At the r2SCAN meta-GGA level, the (201) face of Ca2TiVN4 (P4mm) shows a surface energy γ of 1.26 J m⁻².

At the r2SCAN meta-GGA level, the (210) face of NbFeCoGa (F-43m) shows a surface energy γ of 2.48 J m⁻².

According to r2SCAN meta-GGA, the (11-2) surface of LaYScAlO6 (P21) has a surface energy γ of 1.37 J m⁻².

According to PET-OMAD-S (machine-learned potential), the (100) face of AgNbSe3 (Cmcm) (thickness t = 3.5 Å) has a surface energy γ of 0.57 J m⁻².